Calculated properties

## LaIrO4 [P21/c], temperature: 300
PET-OMat, anharmonic (SCPH), static frequency at 300 K, on a structure that the potential relaxed and DFT didn't results
static ω(Γ) of the lowest optical branch at T = 300 K (SCPH, MLIP): 52 cm-1